Calculations on GaSiO3 [P-31m, no. 162] with Boltzmann equation in r2SCAN yield a highest-to-lowest directional ratio of lattice thermal conductivity κ_l at 300 K obtained by solving the BTE with r2SCAN force constants of 1.66, a smallest principal value of the lattice thermal conductivity tensor at 300 K from the Boltzmann transport equation with r²SCAN of 30.01 W/(m K), an average frequency-normalised phonon broadening at 300 K at the r2SCAN level of 0.7 % and an average κ_L at 300 K (BTE, r2SCAN) of 43.14 W/(m K).